Computed values

B2O5Sn2 in P1 / r²SCAN / Kurtz–Perry effective second-harmonic generation coefficient dKP: 2.32 pm/V / maximum second-order NLO coefficient d for co-polarized fundamental and SH waves: 3.75 pm/V / Miller's ratio: 0.065 pm/V
CaYAl3O7 in Cmm2 / r²SCAN / Kurtz–Perry effective second-harmonic generation coefficient dKP: 0.24 pm/V / maximum second-order NLO coefficient d for co-polarized fundamental and SH waves: 0.35 pm/V / Miller's ratio: 0.026 pm/V
smirnite (Bi2O5Te) / r²SCAN / Kurtz–Perry effective second-harmonic generation coefficient dKP: 4.00 pm/V / maximum second-order NLO coefficient d for co-polarized fundamental and SH waves: 6.43 pm/V / Miller's ratio: 0.056 pm/V
AgAl3As2Te2 in P-4m2 / r²SCAN / Kurtz–Perry effective second-harmonic generation coefficient dKP: 19.2 pm/V / maximum second-order NLO coefficient d for co-polarized fundamental and SH waves: 26.3 pm/V / Miller's ratio: 0.056 pm/V
barium tetragermanate-type BaO9Si4 in P321 / r²SCAN / Kurtz–Perry effective second-harmonic generation coefficient dKP: 0.30 pm/V / maximum second-order NLO coefficient d for co-polarized fundamental and SH waves: 0.44 pm/V / Miller's ratio: 0.047 pm/V
InAlS3 (indium aluminum sulfide) in Cmc2_1 / r²SCAN / Kurtz–Perry effective second-harmonic generation coefficient dKP: 3.97 pm/V / maximum second-order NLO coefficient d for co-polarized fundamental and SH waves: 9.61 pm/V / Miller's ratio: 0.032 pm/V
AlPSi in R3m / r²SCAN / Kurtz–Perry effective second-harmonic generation coefficient dKP: 18.0 pm/V / maximum second-order NLO coefficient d for co-polarized fundamental and SH waves: 44.3 pm/V / Miller's ratio: 0.035 pm/V
InGeF7 in P21 / r²SCAN / Kurtz–Perry effective second-harmonic generation coefficient dKP: 0.07 pm/V / maximum second-order NLO coefficient d for co-polarized fundamental and SH waves: 0.13 pm/V / Miller's ratio: 0.033 pm/V
LaAgTa2O7 (lanthanum silver tantalum oxide) in I-4m2 / r²SCAN / Kurtz–Perry effective second-harmonic generation coefficient dKP: 1.25 pm/V / maximum second-order NLO coefficient d for co-polarized fundamental and SH waves: 1.71 pm/V / Miller's ratio: 0.033 pm/V
ordered CuGa0.5Al0.5Se2 in I-4 / r²SCAN / Kurtz–Perry effective second-harmonic generation coefficient dKP: 23.0 pm/V / maximum second-order NLO coefficient d for co-polarized fundamental and SH waves: 31.5 pm/V / Miller's ratio: 0.064 pm/V